Computed values

1. Al1 Ge1 La1 O5 (space group C2/c): r²SCAN electron effective mass at 11° from c* 0.43 m_0, m$_e$* along b 0.44 m_0, electron effective mass at 11° from the a axis 0.47 m_0
2. Al1 O4 W1 (space group P2$_1$/c), (010) face, 4.5-Å-thick slab: TM work function Φ 4.6 eV